Simulation summary

According to r2SCAN+rVV10, the cerium iridium iodide CeIrI in P-3m1 has a mean net atomic charge of Ce from Bader analysis of 1.67 e, a mean net atomic charge of Ir from Bader analysis of -1.01 e and a mean net atomic charge of I from Bader analysis of -0.66 e. According to HSE06 hybrid DFT, InS2H in Pmn2_1 has a calculated direct band gap of 1.97 eV and a bandgap calculated with spin–orbit coupling (SOC) of 1.90 eV. At the r2SCAN meta-GGA level, Sc2HfRh5B2 in P4/mbm shows a maximum ρλ over the transport axes of 139 ×10⁻¹⁶ Ω m². At the r2SCAN shifted to the HSE06 gap+SOC level, the sodium barium yttrium telluride NaBa2YTe4 in P2/m shows a refractive index in the long-wavelength limit of 2.52, an optical permittivity ε_opt of 6.35, a refractive index at 589 nm of 2.92, a long-wavelength Δn of 0.097, an optical anisotropy Δn (589 nm) of 0.206 and a photon energy hν at the 1 per micron onset of direct absorption of 2.20 eV.